DFT results

a-SiC:H (27 at.% Si, 39 at.% C and 34 at.% H, density 1.795 g/cm³) by r2SCAN+rVV10 (remark: a learned potential made the glass) → Young's modulus of elasticity 92.811 GPa, mean bond length 1.883 Å, formation energy 0.053 eV atom⁻¹, hydrostatic pressure -3.476 GPa
a-SiC:H (69 at.% Si, 10 at.% C and 21 at.% H, density 2.066 g/cm³) by r2SCAN+rVV10 (remark: a learned potential made the glass) → Young's modulus of elasticity 92.443 GPa, average coordination number 3.954, mean bond length 2.293 Å, formation energy 0.209 eV atom⁻¹, hydrostatic pressure -1.152 GPa
a-SiCN:H (64 at.% Si, 20 at.% C, 8 at.% N and 8 at.% H, density 2.580 g/cm³) by r2SCAN+rVV10 (remark: a learned potential made the glass) → Young's modulus of elasticity 169 GPa, average coordination number 3.91, mean bond length 2.076 Å, formation energy 0.0317 eV atom⁻¹, hydrostatic pressure -0.89 GPa
famatinite Cu<sub>3</sub>SbS<sub>4</sub> [I-42m, #121] by HSE06 → Young's modulus of elasticity 81.2 GPa, G-modulus 31 GPa, bulk modulus (K) 70 GPa
amorphous Si63C31N6 at 2.505 g/cm³ by r2SCAN+rVV10 (remark: a learned potential made the glass) → Young's modulus of elasticity 179.693 GPa, mean bond length 2.038 Å, formation energy 0.147 eV atom⁻¹, hydrostatic pressure -6.177 GPa
amorphous C at 3.114 g/cm³ by r2SCAN+rVV10 (remark: a learned potential made the glass) → Young's modulus of elasticity 743 GPa, average coordination number 3.73, mean bond length 1.534 Å, formation energy 0.587 eV atom⁻¹, hydrostatic pressure 0.37 GPa
amorphous C50N25Si25 at 3.194 g/cm³ by r2SCAN+rVV10 (remark: a learned potential made the glass) → Young's modulus of elasticity 369.214 GPa, average coordination number 3.496, mean bond length 1.651 Å, formation energy -0.097 eV atom⁻¹, hydrostatic pressure 12.203 GPa